Simulation summary

formula & symmetry & system & functional & result \\
\hline
BaCd$_{3}$In$_{2}$ & P6/mmm & wavelength: 633, thickness: 10 & GGA-PBE & smallest principal plasma frequency ħω_p 4.62 eV; 633 nm reflectivity 71 %; −ε′/ε″ (633 nm) 0.86; color coordinate L* 88; a* 0.00; b* (yellowness/blueness) 1 \\
BaRhCd$_{2}$F & I4/mmm & wavelength: 633, thickness: 10 & r2SCAN meta-GGA & smallest principal plasma frequency ħω_p 0.69 eV; 633 nm reflectivity 53 %; −ε′/ε″ (633 nm) 0.33; color coordinate L* 76; a* 3; b* (yellowness/blueness) 10 \\
Sc$_{2}$NiRh & Fm$\bar{3}$m & wavelength: 800, thickness: 10 & GGA-PBE & smallest principal plasma frequency ħω_p 5.58 eV; 800 nm reflectivity 57 %; −ε′/ε″ (800 nm) 0.51; color coordinate L* 66; a* 6; b* (yellowness/blueness) -1 \\
NaSc4Se5 & R-3m & - & r²SCAN+rVV10 & smallest principal plasma frequency ħω_p 0.77 eV; solar-weighted absorptance of a planar surface 53 %; −ε′/ε″ (633 nm) 0.00; 633 nm reflectivity 12 %; visible light transmittance of a film 200 nm thick 12 %; reflectance difference between polarizations at 633 nm 1 points \\
ZrAlSb & Pnma & wavelength: 633, thickness: 10 & GGA-PBEsol & smallest principal plasma frequency ħω_p 2.07 eV; 633 nm reflectivity 55 %; −ε′/ε″ (633 nm) 0.00; color coordinate L* 78; a* 0.00; b* (yellowness/blueness) 4 \\
Li$_{2}$Au$_{2}$Sn & R$\bar{3}$m & wavelength: 633, thickness: 10 & GGA-PBEsol & smallest principal plasma frequency ħω_p 5.36 eV; ratio of the second-largest to the largest principal plasma energy 1; 633 nm reflectivity 70 %; −ε′/ε″ (633 nm) 0.86; color coordinate L* 82; a* 3 \\
Pt$_{5}$InP & P4/mmm & wavelength: 633, thickness: 10 & r2SCAN meta-GGA & smallest principal plasma frequency ħω_p 3.24 eV; 633 nm reflectivity 58 %; −ε′/ε″ (633 nm) 0.00; color coordinate L* 81; a* 0.00; b* (yellowness/blueness) 0.00 \\
Cu3SnS4 & I-42m & - & r2SCAN meta-GGA & smallest principal plasma frequency ħω_p 2.90 eV; solar-weighted absorptance of a planar surface 69 %; visible light transmittance of a film 200 nm thick 2 % \\
BaPb$_{2}$AuO$_{6}$ & Cmmm & wavelength: 633, thickness: 200 & GGA-PBEsol & smallest principal plasma frequency ħω_p 1.03 eV; energy width ΔE of the transparent range above the lowest plasmon resonance 0.33 eV; 633 nm reflectivity 24 %; −ε′/ε″ (633 nm) 0.00; color coordinate L* 56; a* 1 \\
Chevrel-phase KMo$_{6}$S$_{8}$ & - & wavelength: 555, thickness: 200 & r2SCAN meta-GGA & smallest principal plasma frequency ħω_p 1.41 eV; ratio of the second-largest to the largest principal plasma energy 1; 555 nm reflectivity 42 %; −ε′/ε″ (555 nm) 0.00; color coordinate L* 70; a* -2 \\
Au$_{2}$Zn$_{2}$Sn & I4/mmm & wavelength: 633, thickness: 10 & GGA-PBEsol & smallest principal plasma frequency ħω_p 5.05 eV; ratio of the second-largest to the largest principal plasma energy 1; 633 nm reflectivity 73 %; −ε′/ε″ (633 nm) 0.86; color coordinate L* 88; a* 0.00 \\
Y4Se5 & I4/m & - & r2SCAN meta-GGA & smallest principal plasma frequency ħω_p 3.41 eV; solar-weighted absorptance of a planar surface 60 %; visible light transmittance of a film 200 nm thick 22 % \\
CaBiI & P4/nmm & - & r2SCAN meta-GGA & smallest principal plasma frequency ħω_p 0.48 eV; solar-weighted absorptance of a planar surface 43 %; −ε′/ε″ (633 nm) 0.20; 633 nm reflectivity 65 %; visible light transmittance of a film 10 nm thick 80 % \\
ScHfTi$_{2}$N$_{4}$ & P4/mmm & - & r2SCAN meta-GGA & smallest principal plasma frequency ħω_p 6.78 eV; solar-weighted absorptance of a planar surface 31 %; −ε′/ε″ (633 nm) 2.04; 633 nm reflectivity 74 %; reflectance difference between polarizations at 633 nm 18 points; ratio of the second-largest to the largest principal plasma energy 0.96 \\
BiTh$_{2}$N$_{2}$ & I4/mmm & - & r²SCAN+rVV10 & smallest principal plasma frequency ħω_p 0.32 eV; solar-weighted absorptance of a planar surface 57 %; −ε′/ε″ (633 nm) 0.00; 633 nm reflectivity 15 % \\
LiCaCd & Imm2 & wavelength: 670, thickness: 10 & GGA-PBEsol & smallest principal plasma frequency ħω_p 3.70 eV; ratio of the second-largest to the largest principal plasma energy 0.95; 670 nm reflectivity 81 %; −ε′/ε″ (670 nm) 2.09; color coordinate L* 90; a* -1 \\
PbAc2Th2O6 & I4/mmm & wavelength: 633, thickness: 200 & GGA-PBEsol & smallest principal plasma frequency ħω_p 0.01 eV; energy width ΔE of the transparent range above the lowest plasmon resonance 1.16 eV; 633 nm reflectivity 14 %; −ε′/ε″ (633 nm) 0.00; color coordinate L* 51; a* -2 \\
CaPdAs & Pnma & - & r2SCAN meta-GGA & smallest principal plasma frequency ħω_p 2.77 eV; solar-weighted absorptance of a planar surface 54 %; −ε′/ε″ (633 nm) 0.00; 633 nm reflectivity 18 %; visible light transmittance of a film 10 nm thick 61 % \\
SrNiSi & Pnma & - & r²SCAN+rVV10 & smallest principal plasma frequency ħω_p 1.60 eV; solar-weighted absorptance of a planar surface 48 %; −ε′/ε″ (633 nm) 0.11; 633 nm reflectivity 46 %; visible light transmittance of a film 10 nm thick 43 %; reflectance difference between polarizations at 633 nm 20 points \\
BaInSn4 & P6/mmm & wavelength: 800, thickness: 10 & GGA-PBEsol & smallest principal plasma frequency ħω_p 4.28 eV; ratio of the second-largest to the largest principal plasma energy 1; 800 nm reflectivity 74 %; −ε′/ε″ (800 nm) 0.74; color coordinate L* 88; a* 0.00 \\
NaPtSb & F$\bar{4}$3m & wavelength: 633, thickness: 10 & GGA-PBEsol & smallest principal plasma frequency ħω_p 6.16 eV; ratio of the second-largest to the largest principal plasma energy 1; 633 nm reflectivity 74 %; −ε′/ε″ (633 nm) 1.90; color coordinate L* 80; a* 8 \\
HgNbS$_{2}$ & P$\bar{6}$m2 & - & r²SCAN+rVV10 & smallest principal plasma frequency ħω_p 2.28 eV; solar-weighted absorptance of a planar surface 59 %; −ε′/ε″ (633 nm) 0.00; 633 nm reflectivity 26 %; visible light transmittance of a film 10 nm thick 58 %; reflectance difference between polarizations at 633 nm 5 points \\
TaNbN$_{2}$Cl$_{2}$ & Pmmn & - & r²SCAN+rVV10 & smallest principal plasma frequency ħω_p 0.07 eV; solar-weighted absorptance of a planar surface 58 %; −ε′/ε″ (633 nm) 0.00; 633 nm reflectivity 45 % \\
Na$_{20}$Sr$_{6}$P$_{3}$ & P$\bar{3}$ & wavelength: 633, thickness: 10 & r2SCAN meta-GGA & smallest principal plasma frequency ħω_p 1.01 eV; ratio of the second-largest to the largest principal plasma energy 1; energy width ΔE of the transparent range above the lowest plasmon resonance 0.00 eV; 633 nm reflectivity 83 %; −ε′/ε″ (633 nm) 4.06; color coordinate L* 85 \\
Rb$_{2}$Au & Fm$\bar{3}$m & - & r2SCAN meta-GGA & smallest principal plasma frequency ħω_p 1.88 eV; solar-weighted absorptance of a planar surface 64 %; −ε′/ε″ (633 nm) 0.66; 633 nm reflectivity 50 %; visible light transmittance of a film 10 nm thick 82 % \\
Nb$_{2}$CSb & P6$_{3}$/mmc & wavelength: 633, thickness: 10 & r2SCAN meta-GGA & smallest principal plasma frequency ħω_p 4.40 eV; 633 nm reflectivity 55 %; −ε′/ε″ (633 nm) 0.07; color coordinate L* 79; a* 0.00; b* (yellowness/blueness) 5 \\
TlTaSe$_{2}$ & P$\bar{6}$m2 & - & r²SCAN+rVV10 & smallest principal plasma frequency ħω_p 2.99 eV; solar-weighted absorptance of a planar surface 58 %; −ε′/ε″ (633 nm) 0.00; 633 nm reflectivity 33 % \\
Li$_{4}$MgGa & P6/mmm & - & r2SCAN meta-GGA & smallest principal plasma frequency ħω_p 4.88 eV; solar-weighted absorptance of a planar surface 30 %; −ε′/ε″ (633 nm) 1.16; 633 nm reflectivity 72 %; visible light transmittance of a film 10 nm thick 40 %; reflectance difference between polarizations at 633 nm 4 points \\
CaNiGe & Pnma & wavelength: 350, thickness: 10 & GGA-PBEsol & smallest principal plasma frequency ħω_p 3.10 eV; ratio of the second-largest to the largest principal plasma energy 0.91; 350 nm reflectivity 37 %; −ε′/ε″ (350 nm) 0.00; color coordinate L* 73; a* -3 \\
Li$_{25}$Lu$_{6}$Ir$_{5}$ & P4/mmm & wavelength: 633, thickness: 10 & r2SCAN meta-GGA & smallest principal plasma frequency ħω_p 2.35 eV; ratio of the second-largest to the largest principal plasma energy 1; 633 nm reflectivity 74 %; −ε′/ε″ (633 nm) 1.79; color coordinate L* 85; a* 0.00 \\